r²SCAN run on Nd2Ta3Si4 (P21/c), (110) surface finished: work function Φ = 2.6 eV
r²SCAN run on GePZr₄(001) (P4/mcc), half a layer of GeP termination above 4 Zr finished: work function Φ = 4.2 eV
r²SCAN run on RhV(001) (P2/m), 13.0 Å slab finished: work function Φ = 4.8 eV
r²SCAN run on cubic Laves phase erbium dialuminide(110), ErAl termination above Al finished: work function Φ = 3.4 eV
r²SCAN run on As₂CoTa(10-11) (P6₃/mmc), ISPIN = 1 finished: work function Φ = 4.5 eV
HISS run on GeNi₅(010) (Cmmm), 20.7 Å slab (remark: doubtful: the cells may be in different spin or electronic states, so their differences needn't come from the stated change) finished: work function Φ = 4.3 eV
r²SCAN run on AuSn₄(101) (I4₁/a), half a layer of Sn termination above Sn, Sn and Au finished: work function Φ = 4.3 eV
r²SCAN+rVV10 run on Hg₂Se₃Zn(001) (Cc), Se termination above Hg₂Zn finished: work function Φ = 5.6 eV
r²SCAN run on Ge₂Mg₄Sr(211) (P4₂/mnm), Mg termination above MgGe finished: work function Φ = 3.6 eV
r²SCAN run on WMo2Al8 (C2/m), (100) surface, 4.5 Å film finished: work function Φ = 4.1 eV
r²SCAN run on PbPdYb(10-10) (P-62m), PbPdYb termination above Pb finished: work function Φ = 3.8 eV
r²SCAN run on AsCo₂LaN(001) (Cmcm), half a layer of LaAs termination above Co finished: work function Φ = 3.0 eV
r²SCAN run on CdO₄Pd₃(110) (Pm-3n), Pd termination above CdO₂ finished: work function Φ = 4.3 eV
r²SCAN+rVV10 run on RhPt2 (P-3m1), (0001) surface finished: work function Φ = 5.4 eV
r²SCAN run on AlCHfSc₂(101) (P4/mmm), half a layer of ScHf termination above ScAlC finished: work function Φ = 3.2 eV
r²SCAN+SOC run on TiTe4 (P4/mcc), (110) surface, 18.2 Å film finished: work function Φ = 4.5 eV
r²SCAN run on O₈SrV₄(20-1) (C2/m), 2 O termination above V finished: work function Φ = 3.9 eV
r²SCAN run on filled skutterudite Fe₄LaP₁₂(100), 4 P termination above 4 Fe finished: work function Φ = 5.0 eV
PBEsol run on Cu₂NiPd(10-10) (R-3m), 6.0 Å slab finished: work function Φ = 4.9 eV
LDA run on Co₂NiW, (100)-oriented slab, film thickness ca. 9 Å, Miller indices {110} in the underlying tetragonal lattice, Pt substitution at the outermost Co positions finished: work function Φ = 5.3 eV
WC run on B₆MgSc₂(10-10) (P6/mmm), 4.7 Å slab finished: work function Φ = 3.8 eV
r²SCAN run on TiNiSi-type NbOsSi(210) finished: work function Φ = 4.7 eV
r²SCAN run on CoNi₂Sc₈(001) (C2/m), half a layer of Sc termination above Sc and Co finished: work function Φ = 2.9 eV
RPBE run on AsPdS(100) (P2₁3) finished: work function Φ = 4.9 eV